At the r2SCAN meta-GGA level, Al4Hf3C6 (R-3m) shows a ρλ along the worst axis of 296 ×10⁻¹⁶ Ω m².